DFT results

According to r2SCAN-L, Cu3Mg4Ru (space group P4/mmm) has a ΔEf of -0.06 eV per atom.

According to r2SCAN meta-GGA, Al2AuSr (space group Cmcm) has a C44 of 31.4 GPa, a C55 of 60.3 GPa and a C66 of 27.8 GPa.

At the r2SCAN with HSE06 band edges level, a nitrogen substitutional on tellurium (N_Te) in La2O2Te (space group I4/mmm) shows a zero-phonon line energy E_ZPL for capture of a hole by the defect with charge -1 of 1.57 eV, a Franck-Condon shift dFC for capture of a hole by a center of charge -1 of 0.81 eV, an average vibrational quantum for hole capture by a center of charge -1 of 26 meV, a Huang–Rhys factor (lower bound) for hole capture in the -1 charge state of 31.5, a classical nonradiative hole-trapping barrier (defect charge -1 before capture) of 0.17 eV and a free-to-bound emission peak (radiative hole capture, initial q = -1) of 0.75 eV.

At the r2SCAN+rVV10 level, HfIn2S3 (space group P2_1/m) shows a C46 of -4.6 GPa.

At the GGA-PBEsol level, RhAuAg4 (space group Pmmm) shows a minimum optical phonon frequency ω_min at the Γ point (imaginary modes negative) of 47.84 cm⁻¹.

According to HSE06 hybrid DFT, a lithium substitutional on zinc (Li_Zn) in As2SrZn2 (space group P-3m1) has an E(0/-) - E_VBM of 0.01 eV and an E_CBM - E(0/-) of 1.13 eV.

According to PBEsol+DMFT, Fe2MgO9Sr3 (space group P-3m1) (-4.5% biaxial strain in the (0001) plane, other dimensions held) has a max. long-lived d moment (PM state) of 2.767 μ_B and a largest instantaneous d-electron local moment of 3.044 μ_B.

According to r2SCAN+rVV10 with HSE06 band edges, interstitial Se in WMoSe4 (space group Cmm2) (in the growth that favours it most) (remark: further charges may be stable) has a formation energy with the Fermi level at midgap of 3.23 eV.

At the r2SCAN meta-GGA level, LaY3O6 (space group Ia-3) shows a La 5d orbital occupancy per atom of 1.2, a barycentre of the filled part of the La 5d band referenced to the valence band edge Ev of -2.00 eV, a La 4f orbital occupancy per atom of 0.3, a barycentre of the filled part of the La 4f band referenced to the valence band edge Ev of -0.89 eV, an Y 4d orbital occupancy per atom of 1.2 and a barycentre of the filled part of the Y 4d band referenced to the valence band edge Ev of -1.89 eV.

At the r2SCAN+U level, TlFeF4 (space group C2/c) shows an abs(m_spin) on Fe (SOC) of 4.03 μ_B.

At the r2SCAN + spin-orbit coupling level, half-Heusler BiPdY (remark: The undoped crystal's own electrons and holes change the coefficient by 10 μV/K or more up to 10¹⁹ per cm³ at 300 K, up to 10²⁰ at 600 K and up to 10²⁰ at 900 K, and the second set's often at heavier doping and lower temperature too. Those values, of which some even have their sign reversed, hang on the gap, and on giving electrons and holes the same relaxation time. HSE06 gives these bands a gap of 0.12 eV) shows a ratio of electrical conductivity to relaxation time at 300 K without doping of 1.0 ×10¹⁸ per Ω m s, a ratio of electrical conductivity to relaxation time at 600 K without doping of 4.1 ×10¹⁸ per Ω m s and a ratio of electrical conductivity to relaxation time at 900 K without doping of 8.5 ×10¹⁸ per Ω m s.

According to r2SCAN meta-GGA, Sr2VO4F (space group Pc) has a ΔEf of -3.30 eV per atom.